Computed values

Mn₁₅Si₂₆ in #122 by revPBE -> conventional cell volume 1984 Å³, number of formula units Z 4
HfV₂O₆ in #60 by HSE06 hybrid DFT -> unit cell volume (36 atoms) 365.8 Å³
CdZnSe₂ in #186 by PET-MAD-S 1.6 (machine-learned potential) -> unit cell volume 205.6 Å³, number of atoms in the cell 8
LiAsN₂ in #122 by GGA-PBEsol -> conventional cell volume (Z = 4) 173.9 Å³
ZrTa₃Ge₄Te₄ in #107 by r2SCAN+D3(BJ) -> unit-cell volume 530.9 Å³, number of formula units Z 2
CsSmCdTe₃ in #63 by HSEsol -> cell volume V (Z = 4) 899.0 Å³, volume per atom 37.46 Å³
LaY in #187 by PET-OMAD-S (machine-learned potential) -> cell volume V (2 atoms) 65.57 Å³
Li₃Co₅Fe₂Se₁₀ in #115 by r2SCAN meta-GGA -> volume of the conventional unit cell 439.2 Å³, number of formula units Z 1
CeV2 in P6/mmm by HSE06 hybrid DFT -> volume of the conventional unit cell 56.04 Å³, number of formula units Z 1
Nb₁₀S₁₈F₃ in #156 by r2SCAN+rVV10 -> volume of the unit cell (31 atoms) 702.5 Å³, volume per atom 22.66 Å³
FeAuF₆ in #148 by MACE-MPA-0 (machine-learned potential) -> unit-cell volume (hexagonal axes) 367.5 Å³, number of formula units Z 3
Hf₇Se in #225 by r2SCAN meta-GGA -> conventional cell volume (32 atoms) 678.1 Å³